First-principles data

r2SCAN+D4 gives Cd2SSe2Zn (space group Cmc21) a cell volume V (Z = 4) of 602.9 Å³ and a volume per atom of 25.12 Å³.

rSCAN gives double perovskite CrNbO6Sr2 (remark: not the ground state) a cell volume of 489.8 Å³ and a number of formula units Z of 4.

LDA predicts that defect chalcopyrite In2Te4Zn has a unit cell volume of 437.7 Å³ and a number of atoms in the cell of 14.

r2SCAN+rVV10 predicts that AgLuTe2 (space group P-3m1) has a cell volume of 109.8 Å³, a number of formula units Z of 1 and a volume per atom of 27.44 Å³.

r2SCAN+rVV10 gives NaO6PbScTi (space group R3) a unit cell volume (hexagonal axes) of 359.0 Å³ and a number of atoms in the cell of 30.

PBEsol gives Cr8Hf2TaTi (space group P-4m2) a unit-cell volume of 165.2 Å³ and a number of formula units Z of 1.

r2SCAN+rVV10 gives Al2Si2Y (space group P-3m1) a unit cell volume (Z = 1) of 99.45 Å³.

MACE-MPA-0 (machine-learned potential) gives ordered Rb0.5K0.5CdAs (space group P-3m1) a cell volume (6 atoms) of 193.5 Å³.

PET-OMat-S (machine-learned potential) gives body-centered cubic Na a volume of the conventional unit cell (2 atoms) of 73.87 Å³.

PBEsol gives Cd3In2SnO8 (space group Cm) a unit-cell volume of 399.5 Å³ and a number of atoms in the cell of 28.

PBEsol gives GaNbPt (space group P-62m) a cell volume V of 141.0 Å³ and a number of formula units Z of 3.

PET-MAD-S 1.6 (machine-learned potential) gives AgS3W3 (space group P63/m) a cell volume V (14 atoms) of 253.5 Å³ and a volume per atom of 18.11 Å³.

PBE predicts that Ba2SiN2Cl2 (space group C2/m) has a volume of the conventional unit cell of 375.2 Å³ and a number of formula units Z of 2.

PET-OMat-S (machine-learned potential) gives Ag3Ni3Sn2 (space group P4mm) (remark: doubtful: it relaxed to a cell whose proportions differ from the given one's by over 8%) a volume of the conventional unit cell of 128.6 Å³, a number of formula units Z of 1 and a volume per atom of 16.07 Å³.

PET-OMAD-S (machine-learned potential) gives ordered Hf0.5Ti0.5Te2 (space group Imma) a volume of the conventional unit cell (24 atoms) of 664.1 Å³.

r2SCAN predicts that Fe4MgTa (space group F-43m) has a conventional cell volume of 319.4 Å³ and a number of atoms in the cell of 24.

r2SCAN+D3 gives wolframite InTaO4 (space group P2/c) a conventional cell volume of 144.0 Å³ and a number of formula units Z of 2.

PBE+D3(BJ) gives NbS4W (space group Cm) a volume of the conventional unit cell of 213.2 Å³ and a number of atoms in the cell of 12.

PET-OMAD-S (machine-learned potential) predicts that AlGaPSb (space group P2/m) has a cell volume of 197.5 Å³ and a number of formula units Z of 2.

rev-vdW-DF2 predicts that W2N (space group P63/mmc) has a volume of the conventional unit cell (Z = 2) of 72.96 Å³ and a volume per atom of 12.16 Å³.

HSE12s gives La4Ni2PdPt (space group Pmm2) a volume of the conventional unit cell (Z = 1) of 196.3 Å³.

r2SCAN+U predicts that BaF6TlV (space group P3m1) has a volume of the conventional unit cell (9 atoms) of 134.8 Å³ and a volume per atom of 14.98 Å³.

r2SCAN gives ordered Ba2.5Sr0.5Ti2O7 (space group Amm2) a unit cell volume of 675.1 Å³, a number of atoms in the cell of 48 and a volume per atom of 14.06 Å³.

r2SCAN gives Au5K4Sn (space group Cm) a cell volume V of 572.4 Å³ and a number of atoms in the cell of 20.